r2SCAN+rVV10 run on Na2CuSbTe4 [I-42m] finished: calculated energy gap = 0.00 eV
DD-RSH-CAM run on P4O10 [No. 217] finished: calculated energy gap = 11.83 eV [lab value: P4O10 (amorphous): optical gap = 8.6 eV (UV absorption edge)]
r2SCAN+rVV10 run on RaAs3 [C2/m] finished: calculated energy gap = 0.00 eV
HSE run on CaPb(BO3)2 [R-3] finished: calculated energy gap = 3.63 eV
evGW0 run on Sr3MgTa2O9 [No. 164] finished: calculated energy gap = 5.87 eV
r2SCAN+rVV10 run on Rb2ThAu6 [No. 1], nonmagnetic calculation finished: calculated energy gap = 0.00 eV
WC run on TiVPd4 [No. 12] finished: calculated energy gap = 0.00 eV
HSE run on Mg2InSbO6 [No. 146] finished: calculated energy gap = 4.16 eV
WC run on AlGaSe3 [No. 9] finished: calculated energy gap = 1.85 eV
HSE run on Hf2ZrCuN [No. 123], at the lattice parameters of Hf2ZrAgN finished: calculated energy gap = 0.00 eV
r2SCAN+rVV10 run on YInN2 [R-3m] finished: calculated energy gap = 2.14 eV
HSE run on C24H20AsI [No. 82] finished: calculated energy gap = 3.11 eV